DFT results

Within r2SCAN, orthorhombic NiTbGe3 (space group Cmmm, #65) is found to have an electron phonon coupling lambda of 0.44, a three lowest branches share of lambda of 15 %, a superconducting temperature without 4f moments of 0.46 K, a superconducting temperature anisotropic without 4f moments of 0.71 K, a superconducting temperature by McMillan's formula without 4f moments of 0.52 K and a superconducting temperature by Allen and Dynes formula without 4f moments of 0.53 K.
Within r2SCAN, tetragonal ZnRu2Sc3 (space group P4/mmm, #123) is found to have an electron phonon coupling lambda of 0.35, a three lowest branches share of lambda of 43 %, a superconducting temperature of 0.00 K, a superconducting temperature anisotropic of 0.24 K, a Sommerfeld coefficient with phonon enhancement of 12 mJ/(K² mol of formula units) and a states of both spins at Fermi level of 0.62 per eV per atom.
Within PBEsol+SOC, orthorhombic Sc3Sb2Te (space group Immm, #71) is found to have an electron phonon coupling lambda of 0.21, a three lowest branches share of lambda of 18 %, a superconducting temperature of 0.00 K, a superconducting temperature anisotropic of 0.00 K, a Sommerfeld coefficient with phonon enhancement of 6.3 mJ/(K² mol of formula units) and a states of both spins at Fermi level of 0.37 per eV per atom.
Within r2SCAN, BaMg4In8 (space group I4/mmm) is found to have an electron phonon coupling lambda of 0.59, a three lowest branches share of lambda of 18 %, a superconducting temperature of 1.3 K, a superconducting temperature anisotropic of 1.3 K, a superconducting temperature by McMillan's formula of 1.4 K and a superconducting temperature by Allen and Dynes formula of 1.5 K.